Task: estimate the r2SCAN+rVV10 result for Ba6TeSe5 (C2/m).
Answer: maximum phonon frequency 171 cm-1, ω_LO,max at Γ 171 cm-1, average phonon frequency 95 cm-1, Debye temperature from the mean lattice vibrational frequency 182 K, largest phonon band gap 0 cm-1 and E_ZPE 17.7 meV per atom

Q: What does r²SCAN give for Ba6Re2ON6 (R-3)?
A: The maximum phonon frequency is 909 cm-1, the average phonon frequency is 223 cm-1, the Debye temperature from the mean lattice vibrational frequency is 427 K, the largest phonon band gap is 408 cm-1, the E_ZPE is 41.4 meV per atom and the c_v at 298 K is 0.252 J/(g K).

Task: estimate the r²SCAN result for ordered MgSn0.5Ge0.5N2 (Pmn2_1).
Answer: maximum phonon frequency 773 cm-1, ω_LO,max at Γ 773 cm-1, average phonon frequency 419 cm-1, Debye temperature from the mean lattice vibrational frequency 804 K, largest phonon band gap 59 cm-1 and E_ZPE 78.0 meV per atom

Q: What does r²SCAN give for high-temperature monoclinic BiPO4?
A: The maximum phonon frequency is 1163 cm-1, the ω_LO,max at Γ is 1163 cm-1, the average phonon frequency is 442 cm-1, the Debye temperature from the mean lattice vibrational frequency is 848 K, the largest phonon band gap is 300 cm-1 and the E_ZPE is 82.2 meV per atom.

Task: estimate the r²SCAN result for YH3 (yttrium hydride) (P-3c1) (remark: has imaginary modes; may be too low, without LO-TO splitting).
Answer: maximum phonon frequency 1414 cm-1

Task: estimate the r2SCAN+U result for CoAl4B2O10 (P21/c).
Answer: maximum phonon frequency 1180 cm-1, ω_LO,max at Γ 1174 cm-1, average phonon frequency 541 cm-1, Debye temperature from the mean lattice vibrational frequency 1037 K, largest phonon band gap 8 cm-1 and E_ZPE 100.5 meV per atom

Task: estimate the r²SCAN result for PtSe (platinum selenide) (P4_2/mmc).
Answer: maximum phonon frequency 286 cm-1, average phonon frequency 170 cm-1, Debye temperature from the mean lattice vibrational frequency 326 K, largest phonon band gap 15 cm-1, E_ZPE 31.6 meV per atom and c_v at 298 K 0.170 J/(g K)

Q: What does r2SCAN+rVV10 give for Hg2SO4 (P2/c)?
A: The maximum phonon frequency is 1228 cm-1, the ω_LO,max at Γ is 1226 cm-1, the average phonon frequency is 398 cm-1, the Debye temperature from the mean lattice vibrational frequency is 764 K, the largest phonon band gap is 267 cm-1 and the E_ZPE is 74.1 meV per atom.

Q: What does r²SCAN give for Zn2P2S7 (C2)?
A: The maximum phonon frequency is 630 cm-1, the ω_LO,max at Γ is 628 cm-1, the average phonon frequency is 262 cm-1, the Debye temperature from the mean lattice vibrational frequency is 502 K, the largest phonon band gap is 54 cm-1 and the E_ZPE is 48.7 meV per atom.

Task: estimate the r²SCAN result for SrAg2RhF8 (P2/m) (remark: may be too low, without LO-TO splitting).
Answer: maximum phonon frequency 535 cm-1

Task: estimate the r²SCAN result for anti-ThCr2Si2-type BiLa2O2 (remark: has imaginary modes; may be too low, without LO-TO splitting).
Answer: maximum phonon frequency 523 cm-1

Task: estimate the r²SCAN result for B33 PtHf.
Answer: maximum phonon frequency 165 cm-1, average phonon frequency 113 cm-1, Debye temperature from the mean lattice vibrational frequency 218 K, largest phonon band gap 0 cm-1, E_ZPE 21.1 meV per atom and c_v at 298 K 0.130 J/(g K)

Task: estimate the r2SCAN+rVV10 result for ordered Cd0.5Zn0.5Se (R3m).
Answer: maximum phonon frequency 240 cm-1, ω_LO,max at Γ 240 cm-1, average phonon frequency 138 cm-1, Debye temperature from the mean lattice vibrational frequency 264 K, largest phonon band gap 0 cm-1 and E_ZPE 25.6 meV per atom

Task: estimate the r2SCAN+rVV10 result for Ca2BrClF2 (P4mm).
Answer: maximum phonon frequency 445 cm-1, ω_LO,max at Γ 445 cm-1, average phonon frequency 206 cm-1, Debye temperature from the mean lattice vibrational frequency 395 K, largest phonon band gap 0 cm-1 and E_ZPE 38.3 meV per atom

Task: estimate the r2SCAN+rVV10 result for HIO3 (P212121).
Answer: maximum phonon frequency 3182 cm-1, ω_LO,max at Γ 3182 cm-1, average phonon frequency 600 cm-1, Debye temperature from the mean lattice vibrational frequency 1151 K, largest phonon band gap 1915 cm-1 and E_ZPE 111.6 meV per atom

Task: estimate the r2SCAN+rVV10 result for C18H20CoN4O6 (P-1).
Answer: maximum phonon frequency 3544 cm-1, ω_LO,max at Γ 3544 cm-1, average phonon frequency 1127 cm-1, Debye temperature from the mean lattice vibrational frequency 2161 K, largest phonon band gap 1308 cm-1 and E_ZPE 209.5 meV per atom

Q: What does r2SCAN+rVV10 give for Ba3LaS4 (barium lanthanum sulfide) (P2/c)?
A: The maximum phonon frequency is 241 cm-1, the average phonon frequency is 144 cm-1, the Debye temperature from the mean lattice vibrational frequency is 276 K, the largest phonon band gap is 34 cm-1, the E_ZPE is 26.8 meV per atom and the c_v at 298 K is 0.280 J/(g K).

Task: estimate the r²SCAN result for CuMnCr4S8 (copper manganese chromium sulfide) (F-43m).
Answer: maximum phonon frequency 379 cm-1, average phonon frequency 238 cm-1, Debye temperature from the mean lattice vibrational frequency 456 K, largest phonon band gap 12 cm-1, E_ZPE 44.2 meV per atom and c_v at 298 K 0.531 J/(g K)

Q: What does r²SCAN give for Sc6SbO12 (R-3) (remark: may be too low, without LO-TO splitting)?
A: The maximum phonon frequency is 731 cm-1.

Q: What does r²SCAN give for CaLi2GeO4 (I-42m)?
A: The maximum phonon frequency is 819 cm-1, the ω_LO,max at Γ is 819 cm-1, the average phonon frequency is 394 cm-1, the Debye temperature from the mean lattice vibrational frequency is 756 K, the largest phonon band gap is 124 cm-1 and the E_ZPE is 73.3 meV per atom.

Q: What does r²SCAN give for CsIO3 (R3m)?
A: The maximum phonon frequency is 806 cm-1, the ω_LO,max at Γ is 806 cm-1, the average phonon frequency is 273 cm-1, the Debye temperature from the mean lattice vibrational frequency is 524 K, the largest phonon band gap is 362 cm-1 and the E_ZPE is 50.8 meV per atom.

Q: What does r²SCAN give for alpha″-Fe8N?
A: The maximum phonon frequency is 743 cm-1, the average phonon frequency is 260 cm-1, the Debye temperature from the mean lattice vibrational frequency is 498 K, the largest phonon band gap is 170 cm-1, the E_ZPE is 48.3 meV per atom and the c_v at 298 K is 0.422 J/(g K).

Q: What does r²SCAN give for BaNi2Si2 (barium nickel silicide) (Cmcm)?
A: The maximum phonon frequency is 417 cm-1, the average phonon frequency is 215 cm-1, the Debye temperature from the mean lattice vibrational frequency is 412 K, the largest phonon band gap is 40 cm-1, the E_ZPE is 40.0 meV per atom and the c_v at 298 K is 0.360 J/(g K).

Task: estimate the r2SCAN+rVV10 result for Mg3Se2S (Cc).
Answer: maximum phonon frequency 388 cm-1, ω_LO,max at Γ 388 cm-1, average phonon frequency 212 cm-1, Debye temperature from the mean lattice vibrational frequency 407 K, largest phonon band gap 45 cm-1 and E_ZPE 39.4 meV per atom

Task: estimate the r²SCAN result for V2CP MAX phase.
Answer: maximum phonon frequency 665 cm-1, average phonon frequency 371 cm-1, Debye temperature from the mean lattice vibrational frequency 711 K, largest phonon band gap 116 cm-1, E_ZPE 68.9 meV per atom and c_v at 298 K 0.524 J/(g K)

Q: What does r²SCAN give for AgZn2GaSe4 (silver zinc gallium selenide) (I-42m)?
A: The maximum phonon frequency is 268 cm-1, the ω_LO,max at Γ is 268 cm-1, the average phonon frequency is 146 cm-1, the Debye temperature from the mean lattice vibrational frequency is 280 K, the largest phonon band gap is 13 cm-1 and the E_ZPE is 27.1 meV per atom.

Q: What does r²SCAN give for ZnMnAlS4 (zinc manganese aluminum sulfide) (Imma)?
A: The maximum phonon frequency is 412 cm-1, the average phonon frequency is 231 cm-1, the Debye temperature from the mean lattice vibrational frequency is 442 K, the largest phonon band gap is 0 cm-1, the E_ZPE is 42.9 meV per atom and the c_v at 298 K is 0.565 J/(g K).

Task: estimate the r²SCAN result for YCoGe (yttrium cobalt germanide) (Pnma).
Answer: maximum phonon frequency 244 cm-1, average phonon frequency 162 cm-1, Debye temperature from the mean lattice vibrational frequency 310 K, largest phonon band gap 0 cm-1, E_ZPE 30.0 meV per atom and c_v at 298 K 0.322 J/(g K)

Q: What does r²SCAN give for Ti2Ni2GaSb (titanium nickel gallium antimonide) (I-42d)?
A: The maximum phonon frequency is 314 cm-1, the ω_LO,max at Γ is 314 cm-1, the average phonon frequency is 206 cm-1, the Debye temperature from the mean lattice vibrational frequency is 396 K, the largest phonon band gap is 0 cm-1 and the E_ZPE is 38.4 meV per atom.

Task: estimate the r²SCAN result for Mg8B5N10I (Imma).
Answer: maximum phonon frequency 1876 cm-1, ω_LO,max at Γ 1871 cm-1, average phonon frequency 515 cm-1, Debye temperature from the mean lattice vibrational frequency 987 K, largest phonon band gap 597 cm-1 and E_ZPE 95.7 meV per atom

Task: estimate the r²SCAN result for ε-InNi (P6/mmm).
Answer: maximum phonon frequency 258 cm-1, average phonon frequency 154 cm-1, Debye temperature from the mean lattice vibrational frequency 295 K, largest phonon band gap 0 cm-1, E_ZPE 28.6 meV per atom and c_v at 298 K 0.273 J/(g K)

Q: What does r2SCAN+rVV10 give for TaSr3P3O (Pnma)?
A: The maximum phonon frequency is 696 cm-1, the ω_LO,max at Γ is 696 cm-1, the average phonon frequency is 212 cm-1, the Debye temperature from the mean lattice vibrational frequency is 406 K, the largest phonon band gap is 237 cm-1 and the E_ZPE is 39.4 meV per atom.